Calculated properties

[r2SCAN+rVV10] C17H15CuNO4 (space group P-1): N 2p PDOS per atom integrated over occupied states = 3.6, occupied N 2p band center relative to the valence band maximum = -4.40 eV, H 1s PDOS per atom integrated over occupied states = 0.7, occupied H 1s band center relative to the valence band maximum = -5.89 eV, Cu 3d PDOS per atom integrated over occupied states = 9.2, occupied Cu 3d band center relative to the valence band maximum = -2.20 eV